Calculations on ScAu$_8$ (I4/mmm) with DFT (r2SCAN) yield a unit cell volume (Z = 2) of 320.2 Å³.
With DFT (PBEsol), we obtain for Ti (P6/mmm) a cell volume (3 atoms) of 49.42 Å³.
With DFT (PBE), we obtain for KLiBi2O6 (R3m) a volume of the unit cell (hexagonal axes, 30 atoms) of 478.1 Å³.
With PET-OMat-S (machine-learned potential), we obtain for β-MoB (Cmcm) a unit-cell volume of 83.06 Å³ and a number of formula units Z of 4.
Calculations on Ho$_2$PSe (Pmmn) with DFT (r2SCAN) yield a cell volume V (8 atoms) of 182.5 Å³.
Calculations on CaMnCr4Se8 (F-43m) with PET-OMat-S (machine-learned potential) yield a unit cell volume (Z = 4) of 1295 Å³ and a volume per atom of 23.12 Å³.
Calculations on SrAlSiH (P$\bar{3}$m1) with r2SCANh yield a unit-cell volume of 154.7 Å³, a number of atoms in the cell of 8 and a volume per atom of 19.34 Å³.
Calculations on NaP$_2$N$_3$F$_2$ (R3) with hybrid DFT (HSE06) yield a volume of the conventional unit cell (hexagonal axes) of 369.6 Å³ and a number of atoms in the cell of 24.
With PET-OMat-S (machine-learned potential), we obtain for BaMg$_2$Te$_2$S (Imm2) a volume of the conventional unit cell (Z = 2) of 362.6 Å³.
Calculations on calcite-type FeBO3 (R-3c) with DFT (PBE) yield a volume of the unit cell (hexagonal axes, 30 atoms) of 275.4 Å³.
With hybrid DFT (HSE06), we obtain for ZrGeO$_4$ (I4$_1$/amd) a unit cell volume of 280.9 Å³ and a number of formula units Z of 4.
With DFT (PBEsol), we obtain for MgCd$_2$Pd$_3$Zn$_2$ (Immm) a conventional cell volume of 250.4 Å³, a number of formula units Z of 2 and a volume per atom of 15.65 Å³.
Calculations on In$_2$SbP (P$\bar{4}$m2) with DFT-LDA yield a unit cell volume of 115.4 Å³ and a number of formula units Z of 1.
Calculations on Li$_2$TlAs (Fm$\bar{3}$m) with r2SCANh yield a volume of the unit cell (16 atoms) of 298.9 Å³ and a volume per atom of 18.68 Å³.
Calculations on ordered CdS$_{0.25}$Se$_{0.75}$ (R3m) with PET-OMat-S (machine-learned potential) yield a unit cell volume (hexagonal axes, 24 atoms) of 694.2 Å³ and a volume per atom of 28.92 Å³.
Calculations on La$_2$AlSi (Amm2) with DFT (r2SCAN) yield a unit cell volume of 221.2 Å³, a number of formula units Z of 2 and a volume per atom of 27.65 Å³.
Calculations on Cs$_8$Pb$_7$SnO$_{12}$ (P1) with hybrid DFT (HSE06) yield a volume of the conventional unit cell (28 atoms) of 969.6 Å³.
With SevenNet-l3i5 (machine-learned potential), we obtain for Hf$_3$Fe$_2$Ni (I4/mmm) a unit-cell volume of 375.9 Å³, a number of formula units Z of 4 and a volume per atom of 15.66 Å³.
Calculations on CdHg$_2$In$_3$Sb$_3$O$_3$ (Cm) with DFT (r2SCAN) yield a volume of the unit cell of 728.4 Å³ and a number of atoms in the cell of 24.
With Stillinger-Weber (force field), we obtain for CdZnSeTe (P3m1) a cell volume (4 atoms) of 112.3 Å³.
Calculations on Ta5Ge (Cmmm) with DFT (r2SCAN) yield a unit cell volume of 210.1 Å³ and a number of atoms in the cell of 12.
Calculations on CdGeNP (P3m1) with DFT (PBE) yield a volume of the conventional unit cell (Z = 1) of 75.08 Å³.
Calculations on UPdZn (P$\bar{6}$2m) with SevenNet-0 (machine-learned potential) (remark: not the ground state) yield a conventional cell volume (Z = 3) of 169.9 Å³.
Calculations on ZrFe$_4$P$_2$ (P4$_2$/mnm) with DFT (r2SCAN) yield a cell volume V of 179.8 Å³ and a number of formula units Z of 2.
Calculations on MgIrCuAl (F$\bar{4}$3m) with rev-vdW-DF2 yield a volume of the unit cell (Z = 4) of 225.5 Å³.
Calculations on WHfS4 (Imma) with DFT (r2SCAN) yield a unit cell volume of 486.7 Å³ and a number of atoms in the cell of 24.
Calculations on WMoC (R3m) with PET-OMat-S (machine-learned potential) yield a conventional cell volume (hexagonal axes) of 112.4 Å³ and a number of atoms in the cell of 9.
Calculations on SnSi$_4$ (I$\bar{4}$m2) with PET-MAD-S 1.6 (machine-learned potential) yield a cell volume V of 455.7 Å³ and a number of formula units Z of 4.
Calculations on C$_{16}$H$_{12}$Se$_2$ (P2$_1$/c) with HSE06+D3 yield a unit cell volume of 1363 Å³, a number of atoms in the cell of 120 and a volume per atom of 11.36 Å³.
With DFT (r2SCAN), we obtain for HfGa2-type TiAl$_2$ a unit-cell volume of 377.0 Å³ and a number of formula units Z of 8.
With DFT-LDA, we obtain for MnBi$_2$Te$_4$ (R$\bar{3}$m) a unit-cell volume (hexagonal axes) of 633.2 Å³ and a number of formula units Z of 3.
With DFT (r2SCAN), we obtain for chalcopyrite CdSnAs2 (I-42d) a volume of the conventional unit cell of 453.9 Å³, a number of formula units Z of 4 and a volume per atom of 28.37 Å³.